Calculations on Au₆ZnAl₂ in Fmmm with r²SCAN yield an energy above hull of 27 meV/atom, a cohesive energy of 3.49 eV/atom, a states at Fermi level of 0.24 per eV per atom, an unenhanced Sommerfeld coefficient of 5.22 mJ/(mol K²), a density of 14.62 g/cm³ and a formation energy with spin-orbit coupling of -0.257 eV/atom.

Calculations on La11Zn4In9 in Cmmm with r²SCAN yield an energy above hull of 33 meV/atom, a cohesive energy of 3.51 eV/atom, a states at Fermi level of 0.58 per eV per atom, an unenhanced Sommerfeld coefficient of 32.9 mJ/(mol K²) and a density of 6.84 g/cm³.

Calculations on CoRuP in P4/nmm with r²SCAN yield an energy above hull of 34 meV/atom, a cohesive energy of 5.26 eV/atom, a states at Fermi level of 0.29 per eV per atom, an unenhanced Sommerfeld coefficient of 2.04 mJ/(mol K²) and a density of 8.93 g/cm³.

Calculations on Pd8Si2Sb in C2/m with r²SCAN yield an energy above hull of 8 meV/atom, a cohesive energy of 4.62 eV/atom, a states at Fermi level of 0.38 per eV per atom, an unenhanced Sommerfeld coefficient of 10.0 mJ/(mol K²), a density of 10.16 g/cm³ and a formation energy with spin-orbit coupling of -0.555 eV/atom.

With r²SCAN, we obtain for Y₂HfPd₉ in P4/mmm an energy above hull of 0.0 meV/atom, a cohesive energy of 5.18 eV/atom, a states at Fermi level of 0.24 per eV per atom, an unenhanced Sommerfeld coefficient of 7.0 mJ/(mol K²), a density of 10.9 g/cm³ and a formation energy with spin-orbit coupling of -0.888 eV/atom.

With r²SCAN, we obtain for ZrZnAl in Imma an energy above hull of 0.0 meV/atom, a cohesive energy of 4.10 eV/atom, a states at Fermi level of 0.48 per eV per atom, an unenhanced Sommerfeld coefficient of 3.36 mJ/(mol K²) and a density of 5.97 g/cm³.

Calculations on Y₄NBr₂Cl₃ in C2/m with r²SCAN yield an energy above hull of 54 meV/atom, a cohesive energy of 4.81 eV/atom, a states at Fermi level of 0.06 per eV per atom, an unenhanced Sommerfeld coefficient of 1.4 mJ/(mol K²) and a density of 4.44 g/cm³.

With r²SCAN, we obtain for HfTa₂Nb in Immm an energy above hull of 74 meV/atom, a cohesive energy of 7.11 eV/atom, a states at Fermi level of 1.40 per eV per atom, an unenhanced Sommerfeld coefficient of 13.20 mJ/(mol K²), a density of 13.88 g/cm³ and a formation energy with spin-orbit coupling of 0.065 eV/atom.

Calculations on SrPd₄Ga₂Al in R3̄m with r²SCAN yield an energy above hull of 113 meV/atom, a cohesive energy of 4.16 eV/atom, a states at Fermi level of 0.46 per eV per atom, an unenhanced Sommerfeld coefficient of 8.72 mJ/(mol K²) and a density of 7.81 g/cm³.

Calculations on CrPd₁₂Al₃ in P4/mmm with r²SCAN yield an energy above hull of 36 meV/atom, a cohesive energy of 4.46 eV/atom, a states at Fermi level of 0.73 per eV per atom, an unenhanced Sommerfeld coefficient of 27.4 mJ/(mol K²) and a density of 10.05 g/cm³.

With r²SCAN, we obtain for HfPdP in P-62m an energy above hull of 92 meV/atom, a cohesive energy of 5.64 eV/atom, a states at Fermi level of 0.51 per eV per atom, an unenhanced Sommerfeld coefficient of 3.57 mJ/(mol K²), a density of 11.13 g/cm³ and a formation energy with spin-orbit coupling of -1.018 eV/atom.

With r²SCAN, we obtain for Sc2NiCuGa4 in Amm2 an energy above hull of 0.0 meV/atom, a cohesive energy of 4.10 eV/atom, a states at Fermi level of 0.25 per eV per atom, an unenhanced Sommerfeld coefficient of 4.72 mJ/(mol K²) and a density of 6.57 g/cm³.

With r2SCAN+rVV10, we obtain for Tl5I5Br in C2/m an energy above hull of 67 meV/atom, a cohesive energy of 2.50 eV/atom, a states at Fermi level of 0.37 per eV per atom, an unenhanced Sommerfeld coefficient of 9.6 mJ/(mol K²), a density of 6.39 g/cm³ and a formation energy with spin-orbit coupling of -0.572 eV/atom.

With r²SCAN, we obtain for LaCuAsP in Imm2 an energy above hull of 62 meV/atom, a cohesive energy of 4.47 eV/atom, a states at Fermi level of 0.20 per eV per atom, an unenhanced Sommerfeld coefficient of 1.92 mJ/(mol K²) and a density of 6.27 g/cm³.

With r²SCAN, we obtain for Hf₆FeBi₂ in P6̄2m an energy above hull of 14 meV/atom, a cohesive energy of 5.47 eV/atom, a states at Fermi level of 0.59 per eV per atom, an unenhanced Sommerfeld coefficient of 12.42 mJ/(mol K²), a density of 13.3 g/cm³ and a formation energy with spin-orbit coupling of -0.188 eV/atom.

With r²SCAN, we obtain for La₅Sc₂Mg in I4mm an energy above hull of 89 meV/atom, a cohesive energy of 3.63 eV/atom, a states at Fermi level of 0.93 per eV per atom, an unenhanced Sommerfeld coefficient of 17.52 mJ/(mol K²) and a density of 5.26 g/cm³.

Calculations on Sc₂RuGeSi in C2/m with r²SCAN yield an energy above hull of 2 meV/atom, a cohesive energy of 5.52 eV/atom, a states at Fermi level of 0.52 per eV per atom, an unenhanced Sommerfeld coefficient of 6.20 mJ/(mol K²) and a density of 5.54 g/cm³.

Calculations on KH₂Te in Cmcm with r²SCAN yield an energy above hull of 81 meV/atom, a cohesive energy of 2.38 eV/atom, a states at Fermi level of 0.07 per eV per atom, an unenhanced Sommerfeld coefficient of 0.64 mJ/(mol K²), a density of 2.97 g/cm³ and a formation energy with spin-orbit coupling of -0.426 eV/atom.

With r²SCAN, we obtain for AgAu12Al6 in R-3 an energy above hull of 81 meV/atom, a cohesive energy of 3.68 eV/atom, a states at Fermi level of 0.27 per eV per atom, an unenhanced Sommerfeld coefficient of 12.0 mJ/(mol K²), a density of 13.31 g/cm³ and a formation energy with spin-orbit coupling of -0.246 eV/atom.

Calculations on LaRh₂GaSi in P4/nmm with r²SCAN yield an energy above hull of 13 meV/atom, a cohesive energy of 5.49 eV/atom, a states at Fermi level of 0.68 per eV per atom, an unenhanced Sommerfeld coefficient of 8.00 mJ/(mol K²) and a density of 8.14 g/cm³.

With r2SCAN+rVV10, we obtain for La₈PdAs₃Te₄ in R3̄m an energy above hull of 40 meV/atom, a cohesive energy of 5.32 eV/atom, a states at Fermi level of 0.48 per eV per atom, an unenhanced Sommerfeld coefficient of 18.2 mJ/(mol K²), a density of 6.44 g/cm³ and a formation energy with spin-orbit coupling of -1.721 eV/atom.

Calculations on KAcRhO3 in C2/m with r²SCAN yield an energy above hull of 52 meV/atom, a cohesive energy of 5.19 eV/atom, a states at Fermi level of 0.13 per eV per atom, an unenhanced Sommerfeld coefficient of 1.86 mJ/(mol K²), a density of 6.89 g/cm³ and a formation energy with spin-orbit coupling of -2.131 eV/atom.

With r²SCAN, we obtain for PbYb₂AlF₉ in P1̄ an energy above hull of 48 meV/atom, a cohesive energy of 5.09 eV/atom, a states at Fermi level of 0.99 per eV per atom, an unenhanced Sommerfeld coefficient of 30.4 mJ/(mol K²), a density of 6.75 g/cm³ and a formation energy with spin-orbit coupling of -3.676 eV/atom.

With r²SCAN, we obtain for YAu₂Al₃ in P6/mmm an energy above hull of 66 meV/atom, a cohesive energy of 4.27 eV/atom, a states at Fermi level of 0.25 per eV per atom, an unenhanced Sommerfeld coefficient of 3.54 mJ/(mol K²), a density of 8.40 g/cm³ and a formation energy with spin-orbit coupling of -0.673 eV/atom.